DFT results

At the r2SCAN level, Sr5GeAs2 in Pnma shows a volume of 32.9 Å³/atom.

At the r2SCAN level, V2FeCo2 in Cmc2_1 shows a resistivity times mean free path along worst axis of 77.1 ×10⁻¹⁶ Ω m².

At the r2SCAN+rVV10 with HSE06 band edges level, a germanium atom occupying a phosphorus lattice site in AsP5 in Cm (Wyckoff position 2a at (0.04, 0, 0.49), chemical potentials most favourable to the defect) shows a formation energy with Fermi level at valence band top (charge 0) of 0.71 eV and a formation energy with Fermi level at valence band top (charge -1) of 0.76 eV.

At the r2SCAN level, KMnP in P4/nmm shows a field gradient Vzz (K) of 0.121 ×10²¹ V/m², a field gradient's asymmetry (K) of 0.00, a quadrupole coupling size (K) of 0.176 MHz, a highest NQR line (K) of 0.088 MHz, a field gradient Vzz (Mn) of 2.83 ×10²¹ V/m² and a field gradient's asymmetry (Mn) of 0.00.

At the r2SCAN level, Mn16PbGe in C2/m shows a mean distance from the Pb site to its 12 nearest neighbours of 2.689 Å.

According to r2SCAN, non-crystalline 81.3ZrO2·9.9Al2O3·8.8SiO2 (remark: a learned potential made the glass) has a static dielectric constant of 20.311.

At the r2SCAN level, Sc6Pd5Sb in Cmmm shows a colour CIELAB (L*) of 68, a colour CIELAB (a*) of 7, a colour CIELAB (b*) of 13 and a colour CIELAB (C*) of 15.

According to r2SCAN, Ba2Be2PuO6 in R-3m has a magnetisation of 0.29 T.

At the PBEsol level, In2SeMoO8 in Cmmm shows a bulk modulus of 157 GPa.

At the r2SCAN+rVV10 level, AgTeSe4 in P2/c shows a mean Bader charge (Ag) of 0.34 e, a mean Bader charge (Te) of 0.55 e and a mean Bader charge (Se) of -0.22 e.

At the rev-vdW-DF2 level, Ta3Te2 in I4/mmm shows a calculated band gap of 0.00 eV.

At the HSE06 level, a phosphorus atom occupying a lanthanum site in non-crystalline La18.18Si18.18O63.64 (mean value for the sites sampled) (remark: this method failed its lab check; a learned potential made the glass) shows a transition level above valence band (+2/0) of 3.16 eV and a transition level below conduction band (+2/0) of 2.67 eV.

According to r2SCAN, MoRhIr2 in Amm2 has a formation energy of -0.34 eV/atom.

At the HSE06 level, manganese tantalate in P4_2/mnm shows a formation energy of -2.77 eV/atom.

According to r2SCAN, TaNiRuZn in I-4m2 has a plasma frequency of 4.55 eV, a rms Fermi velocity of 5.87 ×10⁵ m/s, a resistivity times mean free path of 14.2 ×10⁻¹⁶ Ω m², a lowest plasma frequency of 1.95 eV, a highest plasma frequency of 7.39 eV and a resistivity times mean free path along best axis of 5.48 ×10⁻¹⁶ Ω m².

At the r2SCAN + spin-orbit coupling level, Ba2Mg2As2O in C2/m shows a undoped Seebeck coefficient (best conducting, 900 K) of -470 μV/K, a undoped Seebeck coefficient (second, 900 K) of -592 μV/K and a undoped Seebeck coefficient (third, 900 K) of -589 μV/K.